Calculated properties

TaCoRu2 (space group P4/mmm, #123) was studied in DFT-r2SCAN, where its DOS at the Fermi level (SOC included) equals 0.92 per eV per atom and its cohesive energy with SOC equals 6.26 eV atom⁻¹.